DFT results

Ta4SiSb2 (space group I4/mcm) by DFT-r2SCAN → plasma energy ħω_p 3.21 eV, rms Fermi velocity ⟨v_F²⟩^(1/2) 3.53 ×10⁵ m/s, bulk resistivity × electron mean free path 18.4 ×10⁻¹⁶ Ω m², lowest plasma frequency ωp 2.58 eV, maximum Drude plasma frequency 4.20 eV, product of resistivity and electron mean free path along the most favourable axis 12.1 ×10⁻¹⁶ Ω m²
cubic Sc2ZnS4 (space group Fd-3m), conduction-band electrons by HSE06 with spin–orbit coupling → Seebeck coefficient at 900 K and a carrier concentration of 1e+18 cm⁻³ -492 μV/K, Seebeck coefficient at 900 K and a carrier concentration of 1e+19 cm⁻³ -297 μV/K, Seebeck coefficient at 900 K and a carrier concentration of 1e+20 cm⁻³ -127 μV/K
orthorhombic Ga3RhSc2YGe2 (space group Amm2) by DFT-r2SCAN → gallium 4s occupation number per atom 1.0, gallium 4s band centre (filled states only, Fermi level at zero) -7.38 eV, gallium 4p occupation number per atom 2.2, gallium 4p band centre (filled states only, Fermi level at zero) -3.95 eV, germanium 4s occupation number per atom 1.3, germanium 4s band centre (filled states only, Fermi level at zero) -9.39 eV
tetragonal ordered Hf0.5Zr0.5Cu (space group P4mm) by r²SCAN, Reuss's bound at 300 K → r2SCAN Reuss-averaged bulk modulus at 300 K 123.9 GPa
hexagonal K7P3 (space group P63/mmc) by r²SCAN+rVV10 → heat of formation -0.39 eV atom⁻¹
Ti2Mo2SSe7 (space group P3m1) by r²SCAN+rVV10 → lowest optical phonon frequency at Γ (imaginary shown as negative) 15.14 cm⁻¹
4H-SiC, [0001]–[1-100] shear strain: +1.5% by DFT-r2SCAN → lowest optical phonon frequency at Γ (imaginary shown as negative) 199.7 cm⁻¹
monoclinic UNa2S3 (space group C2/m) by DFT-r2SCAN → density 4.54 g/cm3, energy relative to competing phases -68 meV atom⁻¹, cohesive energy per atom 4.47 eV atom⁻¹, DOS at the Fermi level 0.16 per eV per atom
cubic Sn4Cu3SrO12 (space group Im-3), for T = 600 K by DFT-r2SCAN → phonon frequency at which cumulative κ_lat reaches 90% of the total 198 cm⁻¹
tetragonal MnTaZr2 (space group P4mm) by DFT-r2SCAN → real part of the dielectric function at 633 nm -0.07, dielectric loss factor ε″ at 633 nm wavelength 27
monoclinic SnMo2ZrS8 (space group P2/m), 4 GPa by rev-vdW-DF2 → N(E) within ~0.4 eV of EF 0.328 states/eV per atom
tetragonal ordered BaMg0.5Cd1.5As2 (space group P-4m2), carriers: both by DFT-HSE06 → HSE06 conduction-band effective mass in the light-mass direction 0.23 mₑ, largest principal electron effective mass (HSE06) 1.69 mₑ, assured HSE06 electron DOS effective mass 0.39 mₑ, Nv*K* (electrons, HSE06) 1.4, assured electron Fermi-surface complexity factor Nv*K* at the HSE06 level 1.4, smallest HSE06 direct gap between the first and second conduction bands near the band edge 0.05 eV
orthorhombic HfS2O8 (space group Pnma) by DFT-HSE06 → calculated minimum direct band gap 6.25 eV
orthorhombic Zn2Ir3Fe (space group Cmmm) by DFT-r2SCAN → mean net atomic charge of Fe from Bader analysis 0.90 e, mean net atomic charge of Ir from Bader analysis -0.70 e, mean net atomic charge of Zn from Bader analysis 0.60 e
Fm-3m LuS(100) on Fm-3m SrO(100) by r²SCAN+rVV10 with HSE06 band edges (remark: this method failed a lab check: a barrier's change between two metals on one substrate) → electron barrier height -0.172 eV, hole barrier height 4.95 eV
rhombohedral MgSi2C2 (space group R-3m), temperature: 300 by Boltzmann equation in r²SCAN → lattice thermal conductivity (κxx + κyy + κzz)/3 at 300 K (r2SCAN, BTE) 50.97 W m⁻¹ K⁻¹, lowest directional κL at 300 K (r2SCAN) 34.28 W m⁻¹ K⁻¹, ratio of the largest to the smallest principal lattice thermal conductivity at 300 K calculated with r2SCAN 1.7, mean phonon Γ/ω (r2SCAN, 300 K) 0.5 %, fractional contribution of intermode tunnelling to κph at T = 300 K from the phonon Boltzmann equation in r2SCAN 0.28 %
monoclinic AgPd3Sb (space group P21/m) by DFT-r2SCAN → heat of formation -0.29 eV atom⁻¹
single-layer WS2 supported on Pd (111) by r²SCAN+rVV10 → unrelaxed separation energy per unit area 1.25 J/m², monolayer–substrate separation 2.30 Å, contact work function 5.34 eV, vacuum-level shift ΔE_vac upon sheet adsorption -0.471 eV
hexagonal CrVB4 (space group P6/mmm) by DFT-r2SCAN → spectral width of the indefinite-permittivity range 0.00 eV, absorptive part ε2 of the interband dielectric function averaged from 800 to 2500 nm 49
monoclinic Ru2O2F3 (space group C2/c) by DFT-r2SCAN → calculated minimum direct band gap 0.22 eV
tetragonal InPt4Sc5 (space group P4/mmm) by DFT-r2SCAN → heat of formation -1.15 eV atom⁻¹
zircon-type HfSiO4, (H_i–F_O) defect complex by DFT-HSE06 (remark: the host may rearrange around F_O–H_i(-2)) → net spin magnetic moment ms at defect charge -2 0 Bohr magnetons
Sc10Ge4N3 (space group I4/mmm) by DFT-r2SCAN → mean net atomic charge of Sc from Bader analysis 1.51 e, mean net atomic charge of Ge from Bader analysis -2.24 e, mean net atomic charge of N from Bader analysis -2.05 e
SrFeSn(PO4)3 (space group R-3) by r²SCAN+U → magnetic moment per atom 0.00 μB/atom
hexagonal VAs (space group P-6m2) by DFT-r2SCAN → DOS at EF 0.30 per eV per atom
monoclinic Zr2BaF10 (space group C2/c), V_F, at (0.15, 0.21, 0.07), Wyckoff 8f by DD-RSH-CAM → (0/+1) defect level above the top of the valence band 10.41 eV, (0/+1) defect level below the bottom of the conduction band 1.86 eV, (-1/0) defect level above the top of the valence band 10.58 eV, (-1/0) defect level below the bottom of the conduction band 1.69 eV
rhombohedral GaCrB2O6 (space group R-3) by rSCAN (remark: doubtful) → electron effective mass m* 4.41 mₑ
InAlAsSb (space group Pmm2) by DFT-r2SCAN → lattice constant a 4.318 Å, lattice constant b 4.339 Å, c-axis length 12.22 Å, density 4.910 g/cm3, mean nearest-neighbour distance 2.619 Å, shortest bond length from As to its first coordination sphere 2.512 Å
rhombohedral Al4NiYGe2 (space group R-3m) by DFT-PBEsol → heat of formation -0.51 eV atom⁻¹
Fd-3m ZrMo2(110) on Fm-3m HgF2(110) by r²SCAN+rVV10 → smallest cross-interface atomic separation 2.09 Å, dipole potential step across the interface -1.81 eV
monoclinic Rh2La6C (space group P21/c) by DFT-r2SCAN → mean net atomic charge of La from Bader analysis 1.03 e, mean net atomic charge of Rh from Bader analysis -2.04 e, mean net atomic charge of C from Bader analysis -1.94 e
triclinic BaAl2P4O14 (space group P-1), p-type transport by HSE06 with spin–orbit coupling → Seebeck coefficient at 300 K and a carrier concentration of 1e+18 cm⁻³ 724 μV/K, Seebeck coefficient at 300 K and a carrier concentration of 1e+19 cm⁻³ 526 μV/K, Seebeck coefficient at 300 K and a carrier concentration of 1e+20 cm⁻³ 328 μV/K, Seebeck coefficient at 300 K and a carrier concentration of 1e+21 cm⁻³ 135 μV/K